Within r²SCAN shifted to the HSE06 gap, CsTl(HF2)2 [I422] is found to have a direct-transition absorption onset at α = 1 × 10⁴ cm⁻¹ of 7.00 eV, a computed absorption edge offset above Eg of 0.55 eV, a direct-transition absorption onset at α = 10 × 10⁴ cm⁻¹ of 7.01 eV, a direct absorption coefficient at 589 nm of 0.00 per μm and a limiting efficiency of a 0.5-micrometre-thick solar cell based on the direct absorption spectrum of 0.0 %.
Within r2SCAN, Fe3CoGa [Cm] is found to have an elastic modulus c46 of 38.7 GPa.
Within HSE06, Mg3Pt2Au [P4/mmm] (under biaxial strain of +1.5% in the (110) plane) is found to have a volume per atom of 16.4 Å3/atom.
Within r2SCAN, NbTiN [P4/nmm] is found to have a formation enthalpy of -0.95 eV per atom.
CaLa2Ga [Cmcm] was studied in r2SCAN, where its abs(CQ) for La equals 31.1 MHz, its highest-frequency La NQR line equals 6.61 MHz, its electric field gradient (EFG) Vzz at gallium nuclei equals 5.18 ×10²¹ V/m², its EFG asymmetry (Ga) equals 0.94, its abs(CQ) for Ga equals 21.4 MHz and its highest-frequency Ga NQR line equals 12.2 MHz.
Ba3CeU2O9 [P3m1] was studied in r²SCAN+U, where its Ce local moment equals -0.92 Bohr magnetons.
Cl on S's site in BiPS4 [Ibca] (site 16f at 0.1 0.11 0.5) was studied in HSE06, where its (+/-) charge transition level above the VBM equals 2.08 eV and its (+/-) charge transition level below the CBM equals 0.21 eV.
MgHg2 [I4/mmm] was studied in PBEsol, where its net magnetic moment μ equals 0.00 Bohr magnetons per atom.
Within MACE-MPA-0 (machine-learned potential), DyAgSe2 [R-3m] is found to have a frequency of the lowest Γ-point optical mode (negative values denote imaginary frequencies) of 42.40 cm-1.
V_C in 8H-SiC (Wyckoff position 2b at (1/3, 2/3, 0.22)) was studied in DD-RSH-CAM, where its ZPL position for hole capture by a center of charge +1 equals 1.86 eV, its reorganization energy for hole capture by the q = +1 defect equals 0.60 eV, its mean phonon energy of the q → q + 1 hole-capture transition with q = +1 equals 69 meV, its lower limit on the Huang–Rhys factor for hole capture by a center of charge +1 equals 8.7, its crossing-point barrier for nonradiative multiphonon hole capture by the center in charge state +1 equals 0.66 eV and its emission maximum assuming radiative hole capture by a center of charge +1 equals 1.26 eV.
TiNbVW [F-43m] (at 4.5 GPa) was studied in MACE-MPA-0 (machine-learned potential), where its frequency of the lowest Γ-point optical mode (negative values denote imaginary frequencies) equals 163.7 cm-1.
Within r²SCAN+rVV10, CeAg3Te3 [R-3] is found to have a Ce local moment of 1.05 Bohr magnetons.
Within r2SCAN, CrAu3 [Pmmn] is found to have a net magnetic moment μ of 0.00 Bohr magnetons per atom.
Within vdW-DF-cx, Cu2Ag2Sn [R-3m] is found to have a mass density of 9.71 g/cm3, an energy relative to the most stable decomposition products of 76 meV per atom and a N(EF) of 0.24 per eV per atom.
PdAuF6 [P-1] was studied in r²SCAN+rVV10, where its minimum Pd–F interatomic distance equals 1.91 angstrom and its minimum Au–F interatomic distance equals 2.09 angstrom.
Within LDA, ordered InAs0.8Sb0.2 [R3m] (remark: without LO-TO splitting) is found to have a maximum zone-center phonon frequency (no LO-TO splitting) of 224 cm-1.